Computed values

r²SCAN predicts that Sm2Zn(SO4)2(TeO3)2 [P-1] has a constant-volume heat capacity at 50 K of 80 J/(mol K), a constant-volume heat capacity at 100 K of 185 J/(mol K), a constant-volume heat capacity at 200 K of 302 J/(mol K), a constant-volume heat capacity at 298 K of 372 J/(mol K), a constant-volume heat capacity at 600 K of 466 J/(mol K) and a constant-volume heat capacity at 1000 K of 500 J/(mol K).
r²SCAN predicts that tetragonal Pr$_{2}$O$_{2}$Te [I4/mmm, tetragonal] has a constant-volume heat capacity at 50 K of 36.5 J/(mol K), a constant-volume heat capacity at 100 K of 65.5 J/(mol K), a constant-volume heat capacity at 200 K of 96.0 J/(mol K), a constant-volume heat capacity at 298 K of 109.0 J/(mol K), a constant-volume heat capacity at 600 K of 120.5 J/(mol K) and a constant-volume heat capacity at 1000 K of 123.0 J/(mol K).
r²SCAN predicts that hexagonal GaPdNiLa [P$\bar{6}$m2, hexagonal] has an E_above_hull of 52 meV atom⁻¹, a cohesive energy (E$_{coh}$) of 4.54 eV per atom, a DOS at the Fermi level of 0.60 per eV per atom, a bare linear specific-heat coefficient γ$_{b}$ of 5.68 mJ/(mol K²) and a ρ of 7.95 g/cc.
PBEsol+DMFT gives tetragonal CoRh$_{8}$ [I4/mmm, tetragonal] (remark: not the ground state) a Sommerfeld coefficient γ of 43.614 mJ/(mol K²).
r²SCAN+U predicts that tetragonal SnMnO$_{4}$ [I$\bar{4}$m2, tetragonal] has an E_above_hull of 147 meV atom⁻¹, a DOS at the Fermi level of 0.017 per eV per atom, a bare linear specific-heat coefficient γ$_{b}$ of 0.24 mJ/(mol K²), a ρ of 5.46 g/cc and a spin-orbit-corrected formation energy per atom of -1.758 eV per atom.
PBEsol+DMFT predicts that the (010) face of orthorhombic NiCo [Pnma, orthorhombic] (7.9 Å slab) has a Sommerfeld coefficient γ of 56.70 mJ/(mol K²).
r²SCAN, harmonic gives rhombohedral LaAlO3 [R-3c] an upper-to-lower edge frequency ratio of the lowest phonon band gap (r2SCAN, 1 if no gap) of 1.02, a r2SCAN ZPE of 69.6 meV atom⁻¹ and a vib. entropy (298 K, r2SCAN) of 90.0 J/(mol K).
r²SCAN+rVV10 gives amorphous zirconium silicon yttrium oxide (Zr$_{0.43}$Si$_{0.29}$Y$_{0.28}$O$_{1.86}$) (remark: a learned potential made the glass) a vibrational entropy at 300 K of 2.18 k_B per atom and a zero-point energy (ZPE) of 76.8 meV atom⁻¹.
r²SCAN predicts that orthorhombic Zn$_{4}$Ag$_{4}$Sc$_{3}$ [Immm, orthorhombic] has an E_above_hull of 74 meV atom⁻¹, a cohesive energy (E$_{coh}$) of 2.92 eV per atom, a DOS at the Fermi level of 0.57 per eV per atom, a bare linear specific-heat coefficient γ$_{b}$ of 14.7 mJ/(mol K²) and a ρ of 7.04 g/cc.
r²SCAN predicts that cubic AgCu$_{4}$Er [F$\bar{4}$3m, cubic] has an E_above_hull of 0.0 meV atom⁻¹, a DOS at the Fermi level of 0.56 per eV per atom, a bare linear specific-heat coefficient γ$_{b}$ of 7.98 mJ/(mol K²) and a ρ of 10.07 g/cc.
PBEsol+DMFT gives Co2AgNi5 [P2] a Sommerfeld coefficient γ of 213.20 mJ/(mol K²).
r²SCAN gives triclinic AuZnF$_{5}$ [P$\bar{1}$, triclinic] a vibrational entropy at 50 K of 23.8 J/(mol K), a vibrational entropy at 100 K of 65.8 J/(mol K), a vibrational entropy at 200 K of 139.3 J/(mol K), a vibrational entropy at 298 K of 193.9 J/(mol K), a vibrational entropy at 600 K of 305.2 J/(mol K) and a vibrational entropy at 1000 K of 391.3 J/(mol K).
r²SCAN, harmonic, at constant volume gives cubic WMgSrBaO$_{6}$ [F$\bar{4}$3m, cubic] a harmonic heat capacity C$_{V}$ at 298 K (r2SCAN) of 197 J/(mol K).
r²SCAN predicts that La2Y2Sn2O [I4/mmm] has an E_above_hull of 0.0 meV atom⁻¹, a cohesive energy (E$_{coh}$) of 5.22 eV per atom, a DOS at the Fermi level of 0.34 per eV per atom, a bare linear specific-heat coefficient γ$_{b}$ of 5.53 mJ/(mol K²), a ρ of 6.20 g/cc and a spin-orbit-corrected formation energy per atom of -1.584 eV per atom.
r²SCAN gives tetragonal RuMo$_{3}$V$_{2}$ [I4$_{1}$/amd, tetragonal] an E_above_hull of 81 meV atom⁻¹, a cohesive energy (E$_{coh}$) of 5.55 eV per atom, a DOS at the Fermi level of 0.62 per eV per atom, a bare linear specific-heat coefficient γ$_{b}$ of 8.82 mJ/(mol K²) and a ρ of 9.39 g/cc.
PBEsol+DMFT gives tetragonal AlRh$_{2}$Ta [P4/mmm, tetragonal] a Sommerfeld coefficient γ of 4.716 mJ/(mol K²).
r²SCAN with the coupling to phonons predicts that rock-salt HfN [Fm-3m] has a r2SCAN Sommerfeld coefficient of 2.75 mJ/(mol K²). As measured, it has a Sommerfeld coefficient of 2.72 mJ/(mol K²) (B1, low-temperature specific heat).
r²SCAN predicts that orthorhombic Pt$_{6}$LaCa$_{5}$ [Cmmm, orthorhombic] has an E_above_hull of 35 meV atom⁻¹, a cohesive energy (E$_{coh}$) of 5.03 eV per atom, a DOS at the Fermi level of 0.21 per eV per atom, a bare linear specific-heat coefficient γ$_{b}$ of 5.9 mJ/(mol K²), a ρ of 9.72 g/cc and a spin-orbit-corrected formation energy per atom of -0.931 eV per atom.
r²SCAN predicts that the compound AuGa$_{2}$ has a ΔV/V on formation from the elements of 1.47 %, a Δ$_{f}$H of -65.16 kJ/mol, a decomposition energy (compound minus competing phases) of -23.01 kJ/mol, a Young's modulus of elasticity of 52.100 GPa, a B$_{0}$ of 86.5 GPa and a modulus of rigidity of 18.6 GPa.
PBEsol+DMFT predicts that Fe2S3N [C2/m] (C2/m order with 0% unlike pairs) has a Sommerfeld coefficient γ of 28.302 mJ/(mol K²).
PET-OMat, harmonic, on a structure that the potential relaxed and DFT didn't predicts that monoclinic Ti$_{5}$Ge [P2$_{1}$/m, monoclinic] has a first phononic band gap edge ratio from a machine-learned interatomic potential (upper/lower, 1 when there is no gap) of 1, a MLIP zero-point energy E$_{ZPE}$ of 33.0 meV atom⁻¹ and a vibrational entropy at 298 K from a machine-learning potential of 187.2 J/(mol K).
PBEsol+DMFT predicts that cubic GaCoFeV [F$\bar{4}$3m, cubic] has a Sommerfeld coefficient γ of 28.128 mJ/(mol K²).
PBEsol+DMFT predicts that B2 RuSc [Pm$\bar{3}$m, cubic] has a Sommerfeld coefficient γ of 3.866 mJ/(mol K²).
PET-OMAD-S (machine-learned potential) predicts that CuAu-I-type Ga$_{2}$AsSb has a lowest Γ-point phonon frequency excluding acoustic modes (imaginary reported as negative) of 66.20 1/cm, a mean coefficient of linear thermal expansion at T = 300 K of 8.289 ppm/K, an in-plane (⊥ c) coefficient of linear thermal expansion at 300 K of 7.214 ppm/K, a CTE ∥ c at 300 K of 10.44 ppm/K, an average Grüneisen parameter at 300 K of 0.869 and a C$_{p}$ at 300 K of 95.04 J/(mol K).